First-principles data

We ran r2SCAN on SnZn4S5 [Imm2] (on the lattice of SnZn4Se5) (remark: doubtful: the cells may differ in a second way, such as a distortion that only some of them made, so their differences needn't come from the stated change; without LO-TO splitting) and found that its highest phonon wavenumber at q = 0 (without LO–TO splitting) is 288 cm-1. We ran r2SCAN + SOC on electron carriers in orthorhombic distrontium germanide (remark: The undoped crystal's own electrons and holes change the coefficient by 10 μV/K or more up to 10¹⁹ per cm³ at 900 K, and the second set's often at heavier doping and lower temperature too. Those values hang on the gap, and on giving electrons and holes the same relaxation time. r2SCAN usually makes a gap too narrow) and found that its maximum power factor divided by relaxation time at 300 K with a Seebeck coefficient magnitude of at least 100 μV/K is 2.8 ×10¹⁰ W/(m K² s). When Cd8AuPd2 [Immm, no. 71] is calculated with r2SCAN, the shear modulus G is 22 GPa and the Young's modulus is 62 GPa. We ran r2SCAN on Al12Ga2Zn5 [Immm, no. 71] and found that its absorptive part of the interband relative permittivity at 0.5 eV is 194, its absorptive part of the interband relative permittivity at 0.75 eV is 81, its absorptive part of the interband relative permittivity at 1 eV is 42, its absorptive part of the interband relative permittivity at 1.25 eV is 26, its absorptive part of the interband relative permittivity at 1.5 eV is 21 and its absorptive part of the interband relative permittivity at 2 eV is 42. When Mg5CaSb4 [P-3m1, no. 164] is calculated with r2SCAN+rVV10 and r2SCAN, the average ħω_LO is 26 meV. We ran r2SCAN+rVV10 on Sb2TeS2 [R3m, no. 160] and found that its per cent change in a-axis length for a unit-cell volume change of 1 per cent is 0.15 and its % change in c per 1% change in cell volume is 0.70. We ran r2SCAN+rVV10 on PaBi3Na3Se8 [R-3m, no. 166] and found that its effective mass of electrons is 0.37 m0. We ran r2SCAN+rVV10 on TlLuGeS3 [P21/m] and found that its elastic modulus c44 is 25.5 GPa, its elastic modulus c55 is 12.7 GPa, its elastic modulus c66 is 22.2 GPa, its elastic modulus c15 is 0.8 GPa, its elastic modulus c25 is 1.1 GPa and its elastic modulus c35 is 3.9 GPa. When PtW4S10 [C2/m, no. 12] is calculated with r2SCAN+rVV10, the enthalpy of formation is -0.72 eV atom⁻¹. We ran r2SCAN+rVV10 on GaRb3S3 [C2/m, no. 12] and found that its atomic volume is 30.9 A^3/atom. When a Hg0.1875Mg0.8125S0.9375Se0.0625/MgS heterostructure grown on GaAs(001) is calculated with HSE06 + SOC, the conduction-band offset (MgS minus Hg0.1875Mg0.8125S0.9375Se0.0625) is 0.860 eV, the valence-band offset (Hg0.1875Mg0.8125S0.9375Se0.0625 minus MgS) is 0.609 eV, the calculated E_g(Hg0.1875Mg0.8125S0.9375Se0.0625) is 3.065 eV and the calculated E_g(MgS) is 4.534 eV. We ran r2SCAN and r2SCAN+rVV10 on niobium(V) oxytriiodide [C2, no. 5] and found that its static relative permittivity is 9.5. We ran r2SCAN+D3(BJ)-ATM on SrCaO2 [P4/mmm] and found that its calculated band gap E_g is 3.85 eV. When Pd2Mg4Ca [P42/mnm, no. 136] is calculated with r2SCAN, the V_zz(Ca) is -1.35 ×10²¹ V/m², the η_Q(Ca) is 0.77, the size of the Ca NMR quadrupolar coupling C_Q is 1.33 MHz, the maximum calcium nuclear quadrupole resonance (NQR) frequency is 0.268 MHz, the V_zz(Mg) is 1.34 ×10²¹ V/m² and the η_Q(Mg) is 0.43. We ran r2SCAN+rVV10 on a-AsSe (atomic ratio As:Se = 28:72) (remark: a learned potential made the glass; this method failed its lab check; its conductivities tend to be low) and found that its κ_AF at 100 K is 0.127 W/m·K, its κ_AF at 150 K is 0.135 W/m·K, its κ_AF at 200 K is 0.138 W/m·K, its κ_AF at 250 K is 0.140 W/m·K, its κ_AF at 400 K is 0.142 W/m·K and its κ_AF at 500 K is 0.142 W/m·K. We ran evGW0@PBEsol on Rb4Li2BiSb [Amm2] (+3% uniaxial strain along [001], other dimensions held) and found that its calculated minimum direct energy gap is 1.315 eV. When ZnPb2Cl6 [C2/c, no. 15] is calculated with r2SCAN+rVV10, the enthalpy of formation is -1.40 eV atom⁻¹. We ran r2SCAN on NaAg2F4 [I41/amd] and found that its magnetisation μ_0M is 0.11 T and its P(E_F) is -100 %. We ran MACE-MPA-0 (machine-learned potential) on CuLaCaS3 [Cmcm, no. 63] and found that its bulk modulus K is 49 GPa. When ordered AuTe0.5S0.5 [Cm, no. 8] is calculated with HSE06, the calculated band gap E_g is 0.00 eV. We ran r2SCAN+rVV10 on BiScSe [P4/nmm] and found that its CIELAB lightness is 72, its CIELAB a* is 3, its colour coordinate b* is 11 and its CIE 1976 a,b chroma is 11. We ran r2SCAN with HSE06 band edges on Li on Mg's site in MgSnO3 [R3c] (remark: further charges may be stable) and found that its (-/0) defect level above the top of the valence band is 1.42 eV and its (-/0) defect level below the bottom of the conduction band is 2.72 eV. We ran r2SCAN on an IrLaGeN(100) slab [P4/nmm, no. 129] (thickness t = 8.1 Å) and found that its mean nearest-neighbour distance is 2.147 Å, its film thickness (nucleus to nucleus) is 6.673 Å and its min. internuclear distance is 1.908 Å. We ran r2SCAN+rVV10 on a hexagonal MoN (10-10)/hexagonal CuAlO2 (10-10) stack and found that its smallest cross-interface atomic separation is 2.02 Å.